First-principles data

[hybrid DFT (HSE06)] lead ruthenium oxide (PbRu2O6) (P-31m, No. 162): unit cell volume (9 atoms) = 122.6 Å³
[DFT (r2SCAN)] Ta-Pt compound TaPt8 (I4/mmm, No. 139): volume of the conventional unit cell = 277.5 Å³, number of atoms in the cell = 18
[hybrid DFT (HSE06)] gallium aluminum nitride (GaAlN2) (P-4m2, No. 115): unit cell volume (8 atoms) = 87.04 Å³, volume per atom = 10.88 Å³
[PET-OMAD-S (machine-learned potential)] CaIPSr (R3m, No. 160): volume of the unit cell (hexagonal axes) = 370.2 Å³, number of formula units Z = 3
[DFT (LDA)] NiPo (P63/mmc): conventional cell volume = 78.26 Å³, number of formula units Z = 2, volume per atom = 19.57 Å³
[rev-vdW-DF2] ReB2-type ruthenium diboride (P63/mmc, No. 194): volume of the unit cell (6 atoms) = 53.67 Å³
[DFT (r2SCAN)] PtGe (P-3m1): volume of the unit cell = 161.9 Å³, number of formula units Z = 4, volume per atom = 20.24 Å³
[DFT (PBE)] ClI3Li4 (Pm-3m, No. 221): unit cell volume = 200.7 Å³, number of formula units Z = 1, volume per atom = 25.09 Å³
[DFT (PBEsol)] Mg3O12Si2Ti2Zn (P1, No. 1): unit cell volume = 217.6 Å³, number of atoms in the cell = 20
[DFT (r2SCAN)] CdF4H2 (Fddd, No. 70): volume of the unit cell (56 atoms) = 574.1 Å³
[r2SCAN+rVV10] sodium aluminum bromide (Na3AlBr6) (R3, No. 146): cell volume (hexagonal axes, 30 atoms) = 808.2 Å³
[r2SCAN+rVV10] C8GeSi7 (F-43m, No. 216): cell volume (64 atoms) = 671.4 Å³, volume per atom = 10.49 Å³